r2SCAN meta-GGA run on Co3SnSi (P4/nmm) finished: volume of the conventional unit cell (Z = 16) = 1144 Å³